Calculated properties

1. La2NiSi in R3m: SCAN+rVV10 volume 22 Å³ per atom
2. tetragonal Au₂Pd₆Sc in P4₂/mnm: r2SCAN volume 16 Å³ per atom
3. tetragonal AlCdPd₂Sr in I4̄m2: rSCAN volume 22 Å³ per atom
4. monoclinic RuY₃Br₃ in P2₁/m: r2SCAN+rVV10 volume 28 Å³ per atom
5. tetragonal VTi₄Ge₃ in I4/mcm: r2SCAN volume 15 Å³ per atom
6. hexagonal AlB₂ in P6/mmm: PBEsol volume 8 Å³ per atom
7. orthorhombic BiSb₃Te₆ in Imm2: PBEsol volume 31 Å³ per atom
8. monoclinic Cu₁₆Y₇LiO₃₂ in P2: HSE06 volume 11 Å³ per atom
9. rhombohedral AgPdMg₂GeSb in R3m: r2SCAN+rVV10 volume 20 Å³ per atom
10. Mg3Ni2Ga3 in Cmcm: r2SCAN volume 16 Å³ per atom
11. hexagonal Ga₃N₂As in P6₃mc: PET-OMAD-S (machine-learned potential) volume 15 Å³ per atom
12. orthorhombic TlOCN in Ima2: r2SCAN volume 18 Å³ per atom
13. trigonal CaTlRbBr₆ in P3̄1c: r2SCAN+rVV10 volume 37 Å³ per atom
14. hexagonal Sn₂Cu₂Pd in P6̄m2: rVV10 volume 19 Å³ per atom
15. tetragonal Mo₅V₂Ta in I4/mmm: HSE06 volume 15 Å³ per atom
16. rhombohedral Mo₂Sb₂O₁₁ in R3̄m: r2SCAN+rVV10 volume 15 Å³ per atom